DFT results

r²SCAN run on Al9Mg2Sr3 [Immm, No. 71] finished: average volume of strontium atoms by Bader partitioning = 19.5 Å^3, average volume of magnesium atoms by Bader partitioning = 7.9 Å^3, average volume of aluminum atoms by Bader partitioning = 27.3 Å^3
r2SCAN+rVV10 run on C12H20N10O6Zn [P-1, No. 2] finished: single-crystal elastic constant C24 = 11.6 GPa, single-crystal elastic constant C25 = -1.1 GPa, single-crystal elastic constant C26 = -10.2 GPa, single-crystal elastic constant C34 = 17.0 GPa, single-crystal elastic constant C35 = -3.3 GPa, single-crystal elastic constant C36 = -4.7 GPa